{"formula": "C20H17N3O3", "sg": "P1", "case": "under 1 GPa", "xc": "r2SCAN+D3(BJ)", "calculated band gap [eV]": 3.22}
{"formula": "Cs2Zn2(SO4)3", "sg": "P213", "xc": "HSE06", "calculated band gap [eV]": 6.37}